MoCrCo2 (P4/mmm) | r2SCAN | energy above the ground-state hull 195 meV atom⁻¹ | crystal binding energy relative to isolated atoms 4.45 eV atom⁻¹ | N(EF) 0.64 per eV per atom | band-structure Sommerfeld coefficient γ_band 6.04 mJ/(mol K²) | calculated density 9.00 g/cm^3
AmSn(PO4)2 (C2/m) | r2SCAN | energy above the ground-state hull 101 meV atom⁻¹ | crystal binding energy relative to isolated atoms 5.39 eV atom⁻¹ | N(EF) 0.14 per eV per atom | band-structure Sommerfeld coefficient γ_band 4.0 mJ/(mol K²) | calculated density 5.67 g/cm^3 | formation energy per atom including spin-orbit coupling -2.443 eV atom⁻¹
ZrNb3Sn2C2 (P3m1) | r2SCAN | energy above the ground-state hull 8 meV atom⁻¹ | crystal binding energy relative to isolated atoms 6.42 eV atom⁻¹ | N(EF) 0.51 per eV per atom | band-structure Sommerfeld coefficient γ_band 9.52 mJ/(mol K²) | calculated density 8.01 g/cm^3 | formation energy per atom including spin-orbit coupling -0.578 eV atom⁻¹
Y8CSe3S4 (R-3m) | r2SCAN | energy above the ground-state hull 26 meV atom⁻¹ | crystal binding energy relative to isolated atoms 5.75 eV atom⁻¹ | N(EF) 0.40 per eV per atom | band-structure Sommerfeld coefficient γ_band 15.2 mJ/(mol K²) | calculated density 5.19 g/cm^3
MoCr (Imma) | r2SCAN | energy above the ground-state hull 161 meV atom⁻¹ | crystal binding energy relative to isolated atoms 4.40 eV atom⁻¹ | N(EF) 0.32 per eV per atom | band-structure Sommerfeld coefficient γ_band 1.50 mJ/(mol K²) | calculated density 8.72 g/cm^3
MnFe2Rh9 (P4/mmm) | r2SCAN | energy above the ground-state hull 18 meV atom⁻¹ | crystal binding energy relative to isolated atoms 5.28 eV atom⁻¹ | N(EF) 0.91 per eV per atom | band-structure Sommerfeld coefficient γ_band 25.8 mJ/(mol K²) | calculated density 11.16 g/cm^3
CaRhIrAl2 (P4/nmm) | r2SCAN | energy above the ground-state hull 61 meV atom⁻¹ | crystal binding energy relative to isolated atoms 5.22 eV atom⁻¹ | N(EF) 0.34 per eV per atom | band-structure Sommerfeld coefficient γ_band 4.05 mJ/(mol K²) | calculated density 7.18 g/cm^3 | formation energy per atom including spin-orbit coupling -0.840 eV atom⁻¹
Mn5Rh6Al (Immm) | r2SCAN | energy above the ground-state hull 1 meV atom⁻¹ | crystal binding energy relative to isolated atoms 4.93 eV atom⁻¹ | N(EF) 0.47 per eV per atom | band-structure Sommerfeld coefficient γ_band 13.2 mJ/(mol K²) | calculated density 9.18 g/cm^3
Y2Rh3CuSi4 (P-4m2) | r2SCAN | energy above the ground-state hull 104 meV atom⁻¹ | crystal binding energy relative to isolated atoms 5.66 eV atom⁻¹ | N(EF) 0.51 per eV per atom | band-structure Sommerfeld coefficient γ_band 12.1 mJ/(mol K²) | calculated density 6.73 g/cm^3
YCo6As4 (P-6m2) | r2SCAN | energy above the ground-state hull 82 meV atom⁻¹ | crystal binding energy relative to isolated atoms 4.36 eV atom⁻¹ | N(EF) 0.41 per eV per atom | band-structure Sommerfeld coefficient γ_band 10.7 mJ/(mol K²) | calculated density 8.40 g/cm^3
BaAg3Ga (Fmm2) | r2SCAN | energy above the ground-state hull 30 meV atom⁻¹ | crystal binding energy relative to isolated atoms 2.94 eV atom⁻¹ | N(EF) 0.45 per eV per atom | band-structure Sommerfeld coefficient γ_band 5.25 mJ/(mol K²) | calculated density 7.31 g/cm^3
Y6AsP2Se3 (C2/m) | r2SCAN | energy above the ground-state hull 0.0 meV atom⁻¹ | crystal binding energy relative to isolated atoms 5.52 eV atom⁻¹ | N(EF) 0.33 per eV per atom | band-structure Sommerfeld coefficient γ_band 9.4 mJ/(mol K²) | calculated density 5.28 g/cm^3
YAu2Zn2 (I4/mmm) | r2SCAN | energy above the ground-state hull 16 meV atom⁻¹ | crystal binding energy relative to isolated atoms 3.38 eV atom⁻¹ | N(EF) 0.42 per eV per atom | band-structure Sommerfeld coefficient γ_band 4.95 mJ/(mol K²) | calculated density 10.6 g/cm^3 | formation energy per atom including spin-orbit coupling -0.623 eV atom⁻¹
Mn2FeAs (F-43m) | r2SCAN | energy above the ground-state hull 253 meV atom⁻¹ | crystal binding energy relative to isolated atoms 3.52 eV atom⁻¹ | N(EF) 0.36 per eV per atom | band-structure Sommerfeld coefficient γ_band 3.36 mJ/(mol K²) | calculated density 7.75 g/cm^3
La3Ni4Zn7 (C2/m) | r2SCAN | energy above the ground-state hull 66 meV atom⁻¹ | crystal binding energy relative to isolated atoms 3.23 eV atom⁻¹ | N(EF) 0.59 per eV per atom | band-structure Sommerfeld coefficient γ_band 19.3 mJ/(mol K²) | calculated density 7.52 g/cm^3
Sc2FeIr9 (P4/mmm) | r2SCAN | energy above the ground-state hull 27 meV atom⁻¹ | crystal binding energy relative to isolated atoms 6.87 eV atom⁻¹ | N(EF) 0.86 per eV per atom | band-structure Sommerfeld coefficient γ_band 24.5 mJ/(mol K²) | calculated density 17.75 g/cm^3 | formation energy per atom including spin-orbit coupling -0.466 eV atom⁻¹
MgTi5 (Cm) | r2SCAN | energy above the ground-state hull 96 meV atom⁻¹ | crystal binding energy relative to isolated atoms 4.09 eV atom⁻¹ | N(EF) 0.90 per eV per atom | band-structure Sommerfeld coefficient γ_band 12.78 mJ/(mol K²) | calculated density 4.05 g/cm^3
Pd5Se (Cmmm) | r2SCAN | energy above the ground-state hull 98 meV atom⁻¹ | crystal binding energy relative to isolated atoms 3.88 eV atom⁻¹ | N(EF) 0.75 per eV per atom | band-structure Sommerfeld coefficient γ_band 10.68 mJ/(mol K²) | calculated density 11.02 g/cm^3
YRhGa4Al (P4/mmm) | r2SCAN | energy above the ground-state hull 76 meV atom⁻¹ | crystal binding energy relative to isolated atoms 4.10 eV atom⁻¹ | N(EF) 0.26 per eV per atom | band-structure Sommerfeld coefficient γ_band 4.20 mJ/(mol K²) | calculated density 6.58 g/cm^3
Sc2Ti2Ge2N (I4/mmm) | r2SCAN | energy above the ground-state hull 30 meV atom⁻¹ | crystal binding energy relative to isolated atoms 5.46 eV atom⁻¹ | N(EF) 0.74 per eV per atom | band-structure Sommerfeld coefficient γ_band 12.25 mJ/(mol K²) | calculated density 4.98 g/cm^3
CoPd (R-3m) | r2SCAN | energy above the ground-state hull 128 meV atom⁻¹ | crystal binding energy relative to isolated atoms 4.30 eV atom⁻¹ | N(EF) 1.07 per eV per atom | band-structure Sommerfeld coefficient γ_band 5.04 mJ/(mol K²) | calculated density 10.48 g/cm^3
V6Mo5Ni (Immm) | r2SCAN | energy above the ground-state hull 29 meV atom⁻¹ | crystal binding energy relative to isolated atoms 5.19 eV atom⁻¹ | N(EF) 0.57 per eV per atom | band-structure Sommerfeld coefficient γ_band 16.0 mJ/(mol K²) | calculated density 8.39 g/cm^3
Hf3Al3N (Fd-3m) | r2SCAN | energy above the ground-state hull 37 meV atom⁻¹ | crystal binding energy relative to isolated atoms 5.82 eV atom⁻¹ | N(EF) 0.41 per eV per atom | band-structure Sommerfeld coefficient γ_band 6.72 mJ/(mol K²) | calculated density 9.41 g/cm^3 | formation energy per atom including spin-orbit coupling -0.875 eV atom⁻¹
La3Ni2Rh2Si4 (Immm) | r2SCAN | energy above the ground-state hull 49 meV atom⁻¹ | crystal binding energy relative to isolated atoms 5.49 eV atom⁻¹ | N(EF) 0.65 per eV per atom | band-structure Sommerfeld coefficient γ_band 16.7 mJ/(mol K²) | calculated density 6.75 g/cm^3